According to DFT-r2SCAN, HfCo2Ga (space group Pm-3m) has a total magnetic moment per atom of 0.3 μB per atom. Experimentally, HfCo2Ga (L2_1, Fm-3m) has a saturation moment per atom of 0.135 μB.
At the PBE0 level, tungstic oxide (space group Cc, No. 9) shows a total magnetic moment per atom of 0.0 μB per atom.
At the DFT-r2SCAN level, Ra2CaPuO6 (space group C2/m, No. 12) shows a total magnetic moment per atom of 0.0 μB per atom.
According to DFT-HSE06, a (11-20) film of CaLa2Ir (about 8 Å thick (on the ordered crystal's own axes), with Y for the outermost Ca) has a total magnetic moment per atom of 0.2 μB per atom.
At the DFT (LDA) level, HfFe4Co (space group F-43m) shows a total magnetic moment per atom of 1.2 μB per atom.
At the r2SCAN+rVV10 level, Bi4Sb2S9 (space group C2/c, No. 15) shows a total magnetic moment per atom of 0.0 μB per atom.
At the AM05 level, manganese tetraboride (space group Pnnm, No. 58) (+2% (100) biaxial strain) shows a total magnetic moment per atom of 0.1 μB per atom.
According to DFT-r2SCAN, Mn5Co6Ga (space group Cmmm, No. 65) has a total magnetic moment per atom of 1.7 μB per atom.